Computed values

[r²SCAN+U] CoGaAlO4 (space group P4_122): calculated electronic band gap = 3.23 eV
[r²SCAN+rVV10] La3PdCl3 (space group I4_132): magnetic moment = 0.00 μ_B/atom
[HSE06 hybrid DFT] NbCu2 (space group I4/mmm), (100) surface, 6.8 Å film (remark: doubtful: it includes the strain energy of another functional's geometry): γ_surf = 2.08 J m⁻²
[r2SCAN meta-GGA] CrRh4CuIn2 (space group P4/mmm): principal EFG component Vzz at the Cr site = 0.14 ×10²¹ V/m², asymmetry parameter η of the Cr EFG tensor = 0.76, size of the Cr NMR quadrupolar coupling CQ = 0.508 MHz, highest-frequency Cr NQR line = 0.277 MHz, principal EFG component Vzz at the Rh site = -2.91 ×10²¹ V/m², asymmetry parameter η of the Rh EFG tensor = 0.99
[r²SCAN+U] ErMn2O5 (space group Pbam): formation energy per atom = -2.70 eV/atom
[r²SCAN with HSE06 band edges] tristrontium tungstate (space group R-3), fluorine dopant on an oxygen site, Wyckoff position 18f (0.03, 0.18, 0.41) (remark: further charges may be stable): (+1/0) level relative to the valence band maximum = 3.59 eV, (+1/0) level's depth below the conduction band minimum = 1.15 eV
[r2SCAN meta-GGA] type-V clathrate silicon: convex hull distance ΔE_hull = 85 meV per atom, cohesive energy = 4.58 eV/atom, theoretical density = 2.00 g/cm^3; vs measured: Si (Fd-3m): cohesive energy = 450 kJ/mol (heat of vaporisation); Si (phase not stated): density = 2.33 g/cm³ (77 K)
[r2SCAN meta-GGA] Mg2Cd3TeS4 (space group I-4m2): calculated electronic band gap = 1.34 eV
[r2SCAN meta-GGA] Cs2Be3Se4 (space group Ibam): convex hull distance ΔE_hull = 0.0 meV per atom, cohesive energy = 3.66 eV/atom, theoretical density = 4.53 g/cm^3
[r²SCANh] BaSr15Ge16O48 (space group Fm-3m): calculated Eg^SOC = 1.91 eV, theoretical density = 6.41 g/cm^3, energy above the convex hull of competing phases = 91 meV per atom
[r2SCAN meta-GGA] La2YThN4 (space group P2/c): γ (most stable face and termination) = 0.89 J m⁻², work function Φ for the most stable facet and termination = 1.46 eV
[r2SCAN meta-GGA] half-Heusler TiPdSn: magnetic moment = 0.00 μ_B/atom
[r²SCAN+rVV10] Pd2CdPb (space group Fm-3m): shear modulus of elasticity = 26 GPa, Young's modulus E = 73 GPa
[r2SCAN meta-GGA] Sc3FeSi3 (20-1) (space group C2/m), top layer Sc, then Sc2Si: outward relaxation of surface Sc atoms relative to the slab center = -0.17 Å
[r²SCAN with the gap of HSE06, with independent particles] Ra3WO6 (space group Fm-3m): maximum refractive index over all polarization directions at a wavelength of 450 nm = 2.14
[r2SCAN meta-GGA] HfZrRh4Zn2 (space group P4/mmm): DOS at EF with SOC = 0.16 per eV per atom, cohesive energy Ec including the spin-orbit interaction = 5.32 eV/atom
[r²SCAN shifted to the HSE06 gap] YAgO2 (space group P6_3/mmc): refractive index for 589 nm light polarised normal to the c axis = 2.15, c-axis refractive index at 589 nm = 2.06
[Stillinger-Weber (force field)] CdZn4SeTe4 (space group R3m), +2.4% biaxial strain in the (10-10) plane: lowest q = 0 optical phonon frequency ν_opt (minus sign if imaginary) = 35.19 cm⁻¹
[DFT (PBEsol)] Y3As2 (space group R-3m): density of states within about 0.2 eV of the Fermi energy = 0.784 states/eV per atom, G_Hill = 24.47 GPa, aggregate Young's modulus Y (VRH) = 64.46 GPa, elastic modulus C11 = 110.2 GPa, elastic modulus C12 = 31.34 GPa, elastic modulus C13 = 34.68 GPa
[r2SCAN meta-GGA] RhAl8 (space group I4/mmm): shortest Al–Al distance = 2.69 Å, shortest Rh–Al distance = 2.73 Å
[r²SCAN with HSE06 band edges] LiGaSi2O6 clinopyroxene (space group C2/c), aluminum dopant on a silicon site (remark: The perfect crystal gains by a distortion that a defect or a carrier set off in another calculation, so it is probably unstable at 0 K, and these numbers are for the undistorted form): zero-phonon transition energy for electron capture by the q = 0 defect = 4.97 eV, lattice relaxation energy for electron capture by the 0 charge state = 1.46 eV, mean phonon energy ħω for electron capture at q = 0 = 69 meV, Huang–Rhys factor (lower bound) for electron capture in the 0 charge state = 21.3, PL band maximum ħω_max for radiative capture of a CBM electron in charge state 0 = 3.51 eV
[r²SCAN+rVV10] Ba2Bi2O2Se3 (space group C2/m), absolute temperature 300 K: median mean free path of heat carriers = 11 nm, median vg (heat carriers) = 1.6 km s⁻¹, median relaxation time of heat-carrying phonons = 7.7 ps
[r²SCAN+rVV10 with HSE06 band edges] hexagonal cadmium selenide, missing cadmium atom (remark: further charges may be stable): unpaired-electron count n_unp at a net charge of +2 = 0.00, unpaired-electron count n_unp at a net charge of -1 = 1, unpaired-electron count n_unp at a net charge of -2 = 0.00
[r2SCAN meta-GGA] Ta3FeAl2C (space group Fd-3m): n(C 2p) per atom summed over filled states = 3.3, occupied C 2p band centre relative to EF = -4.71 eV